## CsSnICl2 (P4/mbm)
r²SCAN+rVV10 results
total magnetic moment per formula unit: 0.00 μB

## rutile-type nickelous fluoride
WC results
total magnetic moment: 0.00 μB per formula unit

## AcGeIrO6 (P-31c)
r2SCAN meta-GGA results
total magnetic moment per formula unit: 0.00 μB

## alpha-caesium tetraiodocadmate (P2₁/m)
r²SCAN+rVV10 results
total spin moment: 0.00 μB per formula unit

## CdCoSeTe (Cm)
DFT (PBE) results
total spin moment: 0.00 μB per formula unit

## bismuth manganese rhodium oxide (Bi₂MnRhO₈) (Cmmm)
r2SCAN meta-GGA results
net magnetic moment: 0.00 μB/formula unit

## intermetallic Ir₃Co₂ (I4/mmm)
DFT-LDA results
remark: another spin order may be lower
total magnetic moment per formula unit: 2.00 μB

## Ru₄GeSi (P-6m2)
DFT-LDA results
total spin moment: 0.00 μB/formula unit

## magnesium manganese oxide (Mg₂Mn₃O₈) (P6₃mc)
HSE06 hybrid DFT results
remark: the magnetic order is undecided
total magnetic moment: 9.00 μB per formula unit

## Re₂MoS₅Te (P3m1)
HISS results
remark: another spin order may be lower
magnetic moment: 1.55 μB/formula unit

## Ni3RhGa4 (I4/mmm)
r2SCAN meta-GGA results
total spin moment per formula unit: 0.00 μB

## zinc-blende manganese monotelluride
HSE06 hybrid DFT results
remark: other calculations of this phase find no net moment
net moment: 5.0 μB/formula unit

## copper hafnium ruthenium sulfide (Cu₂HfRuS₅) (Pmn2₁)
r²SCAN+rVV10 results
net magnetic moment: 0.00 μB/formula unit

## barium cobalt aluminum fluoride (Ba₂CoAlF₉) (P2₁)
PBE+U results
remark: another spin order may be lower
magnetic moment: 3.00 μB/formula unit

## intermetallic Mn₃Co₄Sn (P4/mmm)
DFT (PBEsol) results
total magnetic moment per formula unit: 13.01 μB

## Na2UO2(BO3) (Cmcm)
r²SCAN+U results
total magnetic moment per formula unit: 0.00 μB